compound  symmetry  system  functional  remark  result
Pb2(CO3)Cl2  P4/mbm  -  DFT (r2SCAN)  -  average Bader volume per Pb atom 21.9 Å³; average Bader volume per C atom 3.3 Å³; average Bader volume per O atom 13.6 Å³; average Bader volume per Cl atom 30.4 Å³
Heusler ScPd2Sn  Fm-3m  Ti substituting for Sc, 1 in 8  hybrid DFT (HSE06)  -  density of electronic states g(E) within roughly 0.4 eV on either side of the Fermi level 0.351 states/eV per atom
wurtzite BeSe  -  F incorporated on the Se sublattice  r2SCAN with HSE06 band edges  -  trap level E$_{t}$ − E$_{v}$ (+1/0) 2.74 eV; trap depth E$_{c}$ − E$_{t}$ (+1/0) 1.38 eV; trap level E$_{t}$ − E$_{v}$ (0/-1) 2.82 eV; trap depth E$_{c}$ − E$_{t}$ (0/-1) 1.30 eV
monoclinic AgIn$_{3}$Se$_{5}$  #8  -  r2SCAN+rVV10  -  D$_{calc}$ 5.64 g/cc; decomposition energy (negative if stable) 26 meV per atom; cohesive energy 3.31 eV per atom
rhombohedral CrIn$_{3}$O$_{6}$  #148  -  r2SCAN+U  -  magnetic moment per atom 0.00 μ_B/atom
monoclinic CSeTe$_{2}$Y$_{4}$  #10  -  hybrid DFT (HSE06)  -  calculated bandgap 0.00 eV
rhombohedral AlSbTeZn  #160  vacancy on the Sb sublattice  r2SCAN+rVV10 with HSE06 band edges  further charges may be stable  no. of unpaired electrons for defect charge +3 0.00; no. of unpaired electrons for defect charge +1 0.00; no. of unpaired electrons for defect charge 0 1; no. of unpaired electrons for defect charge -1 0.00; no. of unpaired electrons for defect charge -3 0.00
trigonal Ca$_{3}$S$_{2}$Se  #164  -  DFT (r2SCAN)  without LO-TO splitting  highest optical phonon frequency at Γ 311 cm-1
cubic CaCs$_{2}$F$_{6}$Hg  #225  -  r2SCAN+rVV10  -  atomic volume 18.5 Å³ per atom
wolframite InO$_{4}$Ta  -  under uniaxial strain of +0.5% in the [010] direction  DFT (r2SCAN)  -  min. optical phonon freq. at Γ (imag. as negative) 107.9 cm-1; relative permittivity ε$_{r}$ (electronic contribution, averaged over directions) 4.493; polarization-averaged long-wavelength refractive index 2.120
tetragonal AgCu$_{2}$MnS$_{4}$  #121  -  r2SCAN + SOC  -  silver orbital moment m$_{orb}$ for S ∥ c 0.017 μB; copper orbital moment m$_{orb}$ for S ∥ c 0.032 μB; sulfur orbital moment m$_{orb}$ for S ∥ c -0.002 μB; orbital magnetic moment of copper with spins along the a axis 0.026 μB
cubic CoMnNiSi  #216  -  DFT (r2SCAN)  -  shear modulus G 96 GPa; Young's modulus 248 GPa
monoclinic FeO$_{7}$P$_{2}$Zn  #14  -  r2SCAN+U  -  m$_{e}$* (DOS) 2.8 m₀; electron effective density of states (Nc) at 300 K 1.1e+20 cm⁻³; splitting between the lowest CB and the next like-spin CB 0.00 eV; valence-band density-of-states effective mass 20 m₀; hole effective density of states (Nv) at 300 K 2.2e+21 cm⁻³; VB1–VB2 splitting in the spin channel of the VBM 0.04 eV
Sn3SeS2  C2/c  -  r2SCAN+rVV10  -  centroid of the occupied S 3p PDOS (E$_{F}$ = 0) -3.97 eV
P63cm GdInO3(10-10) on P21/c As2Se3(010)  -  -  r2SCAN+rVV10 with HSE06 band edges  4f levels left out  valence band offset E$_{v}$(film) − E$_{v}$(substrate) -0.714 eV; conduction band offset E$_{c}$(film) − E$_{c}$(substrate) 0.862 eV
tetragonal FeHf$_{3}$Rh$_{2}$  #123  -  DFT (r2SCAN)  metallic, and in good metals electrons carry most of the heat  K/G 3.12; longitudinal acoustic velocity 4.33 km s⁻¹; sound velocity v$_{T}$ (shear mode) 2.05 km s⁻¹; average speed of sound 2.31 km s⁻¹; Debye temperature θ$_{D}$ 268 K; minimum lattice thermal conductivity κ$_{min}$ 0.72 W m-1 K-1
orthorhombic GaH$_{4}$Li  #63  -  DFT (r2SCAN)  -  nearest-neighbour Ga–H distance 1.57 Å; nearest-neighbour Li–H distance 1.94 Å
Cd6ZnSe7  R3m  -  DFT (r2SCAN)  -  min. optical phonon freq. at Γ (imag. as negative) 19.08 cm-1; average lattice thermal conductivity at 300 K 4.747 W m-1 K-1; phonon thermal conductivity perpendicular to the c-axis at 300 K 4.668 W m-1 K-1; c-axis component of the lattice thermal conductivity tensor at 300 K 4.904 W m-1 K-1; average κ$_{L}$ at 300 K (isotopically pure) 4.849 W m-1 K-1
monoclinic Ca$_{2}$O$_{6}$PtRh(001)  #12  top layer CaO, then O, from the bulk band edges  hybrid DFT (HSE06)  -  CBM depth below vacuum 3.20 eV
C8H16CuF6N4O4V  P2/c  -  r2SCAN+rVV10  -  V 3d orbital occupancy per atom 2.7; centroid of the occupied V 3d PDOS (E$_{VBM}$ = 0) -4.38 eV; C 2p orbital occupancy per atom 2.4; centroid of the occupied C 2p PDOS (E$_{VBM}$ = 0) -5.85 eV; O 2p orbital occupancy per atom 5.1; centroid of the occupied O 2p PDOS (E$_{VBM}$ = 0) -3.67 eV
orthorhombic AlF$_{6}$FrMg  #74  -  r2SCAN shifted to the HSE06 gap  -  static refractive index n(0) 1.47; clamped-ion dielectric permittivity ε(∞) 2.15; 589 nm refractive index 1.47; long-wavelength birefringence 0.003; double refraction for 589 nm light 0.003; Abbe number V$_{d}$ 110
triclinic AlCdCl$_{4}$  #2  -  r2SCAN + SOC  -  energy separation of the spin-split valence bands 0.00 meV; linear-in-k valence-band spin-splitting parameter 0.00 eV Å; conduction-electron spin splitting 0.00 meV; spin-splitting parameter α of the conduction band 0.00 eV Å
tetragonal Ag$_{2}$MgSc  #123  -  DFT (r2SCAN)  -  ħω_p 5.61 eV; r.m.s. Fermi speed 6.55 ×10⁵ m/s; ρλ 10.7 ×10⁻¹⁶ Ω m²; lowest Drude plasma frequency 5.51 eV; ω$_{p}$,max 5.81 eV; ρλ product along the best axis 9.11 ×10⁻¹⁶ Ω m²
monoclinic BrFZn  #14  -  r2SCAN+rVV10  -  hull distance 98 meV per atom; cohesive energy 3.07 eV per atom; D$_{calc}$ 3.86 g/cc